First-principles data

Task: estimate the HSEsol+SOC result for the (11-20) facet of hexagonal magnesium scandium gold silicide (MgScAu2Si2) in P-6m2 (8.4 Å thick film).
Answer: DOS near E_F (about ±0.2 eV) 0.316 states/eV per atom

Q: What does r2SCAN+rVV10 give for orthorhombic Al4NP2Bi in Pmm2 (lattice fixed to that of Ga4NP2Bi)?
A: The DOS near E_F (about ±0.2 eV) is 0.261 states/eV per atom.

Task: estimate the HSE result for CaAg in Cmcm.
Answer: DOS near E_F (about ±0.2 eV) 0.449 states/eV per atom and mean Fermi velocity ⟨v_F⟩ 7.101 10⁵ m/s

Task: estimate the v2-sregTM result for the (100) facet of orthorhombic strontium aluminum tin germanide (Sr3Al2SnGe) in Imm2 (8.7 Å thick film) (remark: doubtful).
Answer: DOS near E_F (about ±0.2 eV) 0.407 states/eV per atom

Task: estimate the LDA result for tetragonal intermetallic Zr2In in I4/mmm.
Answer: DOS near E_F (about ±0.2 eV) 0.955 states/eV per atom and mean Fermi velocity ⟨v_F⟩ 3.535 10⁵ m/s

Q: What does r2SCAN+D3(BJ) give for cubic magnesium gold antimonide (MgAuSb) in F-43m ((001) plane strained biaxially by -1%)?
A: The DOS near E_F (about ±0.2 eV) is 0.132 states/eV per atom.

Task: estimate the r²SCAN result for trigonal intermetallic CoNi3Sn2 in P-3m1.
Answer: DOS near E_F (about ±0.2 eV) 0.668 states/eV per atom

Q: What does TPSS give for orthorhombic intermetallic Ti2AgAl3 in Cmmm ((010) plane strained biaxially by +0.75%)?
A: The DOS near E_F (about ±0.2 eV) is 0.504 states/eV per atom.

Q: What does MS2 give for NiAs-type ScTe in P63/mmc (+0.75% shear strain between [1-100] and [11-20])?
A: The DOS near E_F (about ±0.2 eV) is 0.764 states/eV per atom.

Task: estimate the r2SCAN+rVV10 result for cubic intermetallic Mo6PtAg in Pm-3.
Answer: DOS near E_F (about ±0.2 eV) 0.765 states/eV per atom

Task: estimate the GGA-PBEsol result for a rhombohedral intermetallic Au3AgZn4(11-20) slab in R-3m (6.6 Å thick film).
Answer: DOS near E_F (about ±0.2 eV) 0.294 states/eV per atom

Task: estimate the HSE result for rhombohedral europium iridium germanide (EuIrGe2) in R-3m.
Answer: DOS near E_F (about ±0.2 eV) 0.463 states/eV per atom, electron spin polarization in an energy window around E_F 14.14 %, maximum spin magnetic moment on a single atom 6.886 Bohr magnetons, Poisson's ratio (Hill) 0.323, longitudinal sound speed in the polycrystalline material 3.664 km s⁻¹ and polycrystalline transverse sound velocity 1.872 km s⁻¹

Q: What does WC give for Pd3S in Cmcm?
A: The DOS near E_F (about ±0.2 eV) is 0.386 states/eV per atom.

Task: estimate the r²SCAN result for tetragonal Ti3Cr2C2N3 in I4mm (external pressure of 12 GPa).
Answer: DOS near E_F (about ±0.2 eV) 0.252 states/eV per atom, electron spin polarization in an energy window around E_F 12.51 % and maximum spin magnetic moment on a single atom 2.722 Bohr magnetons

Q: What does GGA-PBEsol give for Ta5Cu in C2/m?
A: The DOS near E_F (about ±0.2 eV) is 0.808 states/eV per atom, the shear modulus (VRH average) is 64.52 GPa, the isotropic Young's modulus in the Voigt–Reuss–Hill (VRH) scheme is 175.0 GPa, the Poisson's ratio (Hill) is 0.356, the longitudinal sound speed in the polycrystalline material is 4.250 km s⁻¹ and the polycrystalline transverse sound velocity is 2.010 km s⁻¹.

Q: What does HISS give for MoCrGaC in P-3m1?
A: The DOS near E_F (about ±0.2 eV) is 0.328 states/eV per atom.

Q: What does GGA-PBEsol give for tetragonal intermetallic Pt3AuZn4 in P4/mmm (+0.5% uniaxial strain parallel to [100])?
A: The DOS near E_F (about ±0.2 eV) is 0.244 states/eV per atom, the E_strain is 0.120 meV/atom and the uniaxial stress σ (positive in tension) is 0.684 GPa.

Task: estimate the r²SCAN result for tetragonal intermetallic Ba2PdAu3Ga4 in P-4m2.
Answer: DOS near E_F (about ±0.2 eV) 0.487 states/eV per atom, shear modulus (VRH average) 21.53 GPa, isotropic Young's modulus in the Voigt–Reuss–Hill (VRH) scheme 58.51 GPa, C11 118.4 GPa, C12 38.03 GPa and C13 55.15 GPa

Q: What does rev-vdW-DF2 give for Ag2InSnSb2 in R3m?
A: The DOS near E_F (about ±0.2 eV) is 0.444 states/eV per atom.

Task: estimate the LDA result for tetragonal LaRu2BGe2 in P4/mmm (remark: doubtful: the average over energy may be far from the value at the Fermi level itself, and can even change the other way).
Answer: DOS near E_F (about ±0.2 eV) 0.495 states/eV per atom

Q: What does GGA-PBEsol give for hexagonal vanadium disilicide (under biaxial strain of +1% in the (11-20) plane, other dimensions fixed)?
A: The DOS near E_F (about ±0.2 eV) is 0.602 states/eV per atom, the E_strain is 3.896 meV/atom and the average in-plane normal stress (+ tensile, − compressive) is 4.834 GPa.

Task: estimate the r²SCAN result for tetragonal intermetallic MgAgSn2 in P4/mmm.
Answer: DOS near E_F (about ±0.2 eV) 0.329 states/eV per atom, mean Fermi velocity ⟨v_F⟩ 11.03 10⁵ m/s, unscreened plasma energy averaged over polarisation directions 8.315 eV, unscreened plasma energy in the basal plane 8.620 eV, Drude plasma energy ħω_p along the c axis 7.668 eV and ρ_0λ averaged over transport directions 9.514 10⁻¹⁶ Ω m²

Q: What does HSE give for tetragonal intermetallic Co2NiAl in P4/mmm (external pressure of 6 GPa)?
A: The DOS near E_F (about ±0.2 eV) is 0.256 states/eV per atom, the electron spin polarization in an energy window around E_F is -0.77 % and the maximum spin magnetic moment on a single atom is 1.950 Bohr magnetons.

Q: What does r²SCAN give for Hf2MoVN2 in Pm?
A: The DOS near E_F (about ±0.2 eV) is 0.547 states/eV per atom, the unscreened plasma energy averaged over polarisation directions is 3.446 eV and the ρ_0λ averaged over transport directions is 16.46 10⁻¹⁶ Ω m².